Na2CoAgH6 in P-3m1, trigonal; DFT (r2SCAN); magnitude of the H quadrupole coupling constant: 0.065 MHz; maximum hydrogen nuclear quadrupole resonance (NQR) frequency: 0.051 MHz
ZrRuZn11 in C2/m, monoclinic; DFT (r2SCAN); magnitude of the Ru quadrupole coupling constant: 31.0 MHz; maximum ruthenium nuclear quadrupole resonance (NQR) frequency: 9.24 MHz
Sr2ZrPd3As4 in P-4m2, tetragonal; DFT (r2SCAN); magnitude of the Zr quadrupole coupling constant: 20.5 MHz; maximum zirconium nuclear quadrupole resonance (NQR) frequency: 6.16 MHz
ScTiN2 in R-3m, rhombohedral; DFT (r2SCAN); magnitude of the Ti quadrupole coupling constant: 3.30 MHz; maximum titanium nuclear quadrupole resonance (NQR) frequency: 0.706 MHz; nitrogen electric field gradient (Vzz): -0.17 ×10²¹ V/m²; EFG asymmetry (N): 0.00; magnitude of the N quadrupole coupling constant: 0.082 MHz; maximum nitrogen nuclear quadrupole resonance (NQR) frequency: 0.061 MHz
Ba2AuZn in P4/mmm, tetragonal; DFT (r2SCAN); magnitude of the Zn quadrupole coupling constant: 5.06 MHz; maximum zinc nuclear quadrupole resonance (NQR) frequency: 1.52 MHz
Sr2Ni4ZnGe3 in P-4m2, tetragonal; DFT (r2SCAN); magnitude of the Zn quadrupole coupling constant: 9.63 MHz; maximum zinc nuclear quadrupole resonance (NQR) frequency: 2.89 MHz
Cu5Ga2Al in I4/mmm; DFT (r2SCAN); magnitude of the Al quadrupole coupling constant: 1.03 MHz; maximum aluminum nuclear quadrupole resonance (NQR) frequency: 0.308 MHz
VNiPt in Pmmn, orthorhombic; DFT (r2SCAN); magnitude of the Ni quadrupole coupling constant: 7.61 MHz; maximum nickel nuclear quadrupole resonance (NQR) frequency: 4.05 MHz